{"formula": "orthorhombic terbium niobium germanide (Tb₂Nb₃Ge₄)", "sg": "Pnma", "xc": "r²SCAN", "electronic density of states at the Fermi level N(EF) [per eV per atom]": 0.32}
{"formula": "monoclinic barium gold phosphide (Ba₂AuP₂)", "sg": "C2/m", "xc": "r²SCAN+rVV10", "electronic density of states at the Fermi level N(EF) [per eV per atom]": 0.034}
{"formula": "tetragonal intermetallic SrAgIn₃", "sg": "I4mm", "xc": "r²SCAN", "electronic density of states at the Fermi level N(EF) [per eV per atom]": 0.38}
{"formula": "tetragonal intermetallic Sr₂Rh₄AuSn₃", "sg": "P4̄m2", "xc": "r²SCAN", "electronic density of states at the Fermi level N(EF) [per eV per atom]": 0.41}
{"formula": "orthorhombic intermetallic VIr₃", "sg": "Pmmn", "xc": "r²SCAN", "electronic density of states at the Fermi level N(EF) [per eV per atom]": 0.58}
{"formula": "TiRhPtZn", "sg": "F-43m", "xc": "r²SCAN", "electronic density of states at the Fermi level N(EF) [per eV per atom]": 0.80}
{"formula": "orthorhombic hafnium rhodium phosphide (Hf₂Rh₅P)", "sg": "Pbam", "xc": "r²SCAN", "electronic density of states at the Fermi level N(EF) [per eV per atom]": 0.063}
{"formula": "monoclinic intermetallic MnFe₂", "sg": "C2/m", "xc": "r²SCAN", "electronic density of states at the Fermi level N(EF) [per eV per atom]": 0.68}
{"formula": "tetragonal intermetallic Mg₂Pd₃Ag", "sg": "P4/mmm", "xc": "r²SCAN", "electronic density of states at the Fermi level N(EF) [per eV per atom]": 0.24}
{"formula": "orthorhombic palladium silicide (Pd₄Si)", "sg": "Fdd2", "xc": "r²SCAN", "electronic density of states at the Fermi level N(EF) [per eV per atom]": 0.45}
{"formula": "cubic intermetallic HfCoNiZn", "sg": "F4̄3m", "xc": "r²SCAN", "electronic density of states at the Fermi level N(EF) [per eV per atom]": 0.37}
{"formula": "tetragonal intermetallic LaInBi₂", "sg": "P4/mmm", "xc": "r²SCAN+rVV10", "electronic density of states at the Fermi level N(EF) [per eV per atom]": 0.48}
{"formula": "orthorhombic intermetallic Zr₂Rh₂Ga", "sg": "Immm", "xc": "r²SCAN", "electronic density of states at the Fermi level N(EF) [per eV per atom]": 0.77}
{"formula": "tetragonal intermetallic Mg₄Rh₃Cu", "sg": "I4/mmm", "xc": "r²SCAN", "electronic density of states at the Fermi level N(EF) [per eV per atom]": 0.31}
{"formula": "Y2ZnIn3", "sg": "Pmm2", "xc": "r²SCAN", "electronic density of states at the Fermi level N(EF) [per eV per atom]": 0.45}
{"formula": "Zr3TaSi2", "sg": "Fmm2", "xc": "r²SCAN", "electronic density of states at the Fermi level N(EF) [per eV per atom]": 0.41}
{"formula": "hexagonal calcium palladium zinc phosphide (Ca₂PdZn₂P₃)", "sg": "P6₃/mmc", "xc": "r²SCAN", "electronic density of states at the Fermi level N(EF) [per eV per atom]": 0.17}
{"formula": "monoclinic intermetallic WNiRh₆", "sg": "C2/m", "xc": "r²SCAN", "electronic density of states at the Fermi level N(EF) [per eV per atom]": 1.15}
{"formula": "tetragonal SrSi₂", "xc": "r²SCAN", "electronic density of states at the Fermi level N(EF) [per eV per atom]": 0.28}
{"formula": "orthorhombic intermetallic YSc₃Al₄", "sg": "Pmma", "xc": "r²SCAN", "electronic density of states at the Fermi level N(EF) [per eV per atom]": 0.55}
{"formula": "monoclinic calcium palladium silicide (CaPd₃Si₂)", "sg": "C2/m", "xc": "r²SCAN", "electronic density of states at the Fermi level N(EF) [per eV per atom]": 0.40}
{"formula": "monoclinic intermetallic Ca₃PtAu₃", "sg": "C2/m", "xc": "r²SCAN", "electronic density of states at the Fermi level N(EF) [per eV per atom]": 0.31}
{"formula": "orthorhombic copper manganese iridium sulfide (CuMnIrS₄)", "sg": "Imma", "xc": "r²SCAN", "electronic density of states at the Fermi level N(EF) [per eV per atom]": 0.20}
{"formula": "tetragonal lanthanum nickel platinum antimonide (LaNiPtSb₂)", "sg": "P4/nmm", "xc": "r²SCAN", "electronic density of states at the Fermi level N(EF) [per eV per atom]": 0.34}